{"compound": "tetragonal MgSSe₂Zn₂", "space_group": "#119", "method": "PET-OMat-S (machine-learned potential)", "volume of the conventional unit cell [Å³]": 281.6, "number of atoms in the cell": 12, "volume per atom [Å³]": 23.46}
{"compound": "rock-salt strontium monosulfide", "space_group": "#225", "method": "PBE", "unit cell volume [Å³]": 222.9, "number of atoms in the cell": 8}
{"compound": "orthorhombic Fe₃Pd₃Pt₂", "space_group": "#47", "method": "EAM (force field)", "unit-cell volume (Z = 1) [Å³]": 107.1}
{"compound": "Zr3N2O3", "space_group": "Cmc21", "method": "PET-OMAD-S+D3(BJ) (machine-learned potential)", "unit cell volume [Å³]": 445.4, "number of formula units Z": 4}
{"compound": "14H-carborundum", "method": "GFN1-xTB (tight binding)", "conventional cell volume [Å³]": 316.0, "number of atoms in the cell": 28, "volume per atom [Å³]": 11.28}
{"compound": "rhombohedral Co₈Fe₄Ga₃Si", "space_group": "#166", "method": "PBE", "unit cell volume (hexagonal axes, 48 atoms) [Å³]": 554.9}
{"compound": "tetragonal Ga₂InSn", "space_group": "#123", "method": "PBEsol", "unit cell volume [Å³]": 88.30, "number of atoms in the cell": 4}
{"compound": "rhombohedral Bi₂Ca₂I₂Te", "space_group": "#166", "method": "HSE06+D3", "volume of the conventional unit cell (hexagonal axes) [Å³]": 737.3, "number of atoms in the cell": 21}
{"compound": "DyOCl", "space_group": "P4/nmm", "method": "r2SCAN+rVV10", "unit cell volume [Å³]": 98.70, "number of atoms in the cell": 6}
{"compound": "rhombohedral IrSe₃Si", "space_group": "#148", "method": "rev-vdW-DF2", "unit-cell volume (hexagonal axes) [Å³]": 640.2, "number of atoms in the cell": 30, "volume per atom [Å³]": 21.34}
{"compound": "tetragonal ClNi₂P", "space_group": "#115", "method": "WC", "cell volume V (Z = 1) [Å³]": 59.04, "volume per atom [Å³]": 14.76}
{"compound": "orthorhombic GeSi₂Sn", "space_group": "#25", "method": "PW91", "volume of the unit cell [Å³]": 98.77, "number of formula units Z": 1}
{"compound": "trigonal CNb₂SSe", "space_group": "#156", "method": "r2SCAN+D3(BJ)", "cell volume (Z = 1) [Å³]": 82.71}
{"compound": "NbMnFeSi", "space_group": "F-43m", "method": "r2SCAN", "cell volume (16 atoms) [Å³]": 195.2, "volume per atom [Å³]": 12.20}
{"compound": "B2AsSb", "space_group": "R3m", "method": "revPBE0", "cell volume V (hexagonal axes, Z = 6) [Å³]": 381.2}
{"compound": "In2Ga4PAs5", "space_group": "Pmm2", "method": "PBEsol", "unit cell volume [Å³]": 287.0, "number of atoms in the cell": 12}